Computed values

r2SCAN gives Nb4LaO6 (No. 123) a unit cell volume (Z = 1) of 139.8 Å³. r2SCAN+rVV10 predicts that Ba3Au2 (R-3) has a unit cell volume (hexagonal axes) of 1660 Å³ and a number of formula units Z of 9. HSE06 gives Pt4Pd4Rh (No. 8) a unit cell volume (18 atoms) of 266.4 Å³. LDA gives HgTe (mercury telluride) (No. 136) a unit cell volume (8 atoms) of 284.3 Å³ and a volume per atom of 35.53 Å³. LDA gives PbGe2SeTe2 (No. 156) a unit cell volume (6 atoms) of 156.1 Å³ and a volume per atom of 26.01 Å³. SevenNet-l3i5 (machine-learned potential) predicts that CaNiH3 (Pm-3m) has a unit cell volume (Z = 1) of 43.89 Å³ and a volume per atom of 8.777 Å³. PET-OMat-S (machine-learned potential) predicts that Fe2Ni9As (P4/mmm) has a unit cell volume of 134.3 Å³ and a number of atoms in the cell of 12. r2SCAN predicts that YKO2 (No. 166) has a unit cell volume (hexagonal axes) of 192.2 Å³ and a number of formula units Z of 3.